Formula  Symmetry  Case  Method  Result
SnSbTe3  P2_1/m  -  r2SCAN+rVV10  work of adhesion to Mg(0001) (r2SCAN+rVV10) 1.23 J/m²; interfacial energy γ with the magnesium (0001) surface calculated using r2SCAN+rVV10 -0.35 J/m²; wetting ratio Wad/2γ with Mg(0001) (r²SCAN+rVV10) 0.868
Ba5As3Br  P63/mcm  partner: Mg(0001)  r2SCAN+rVV10  work of adhesion to Mg(0001) (r2SCAN+rVV10) 0.97 J/m²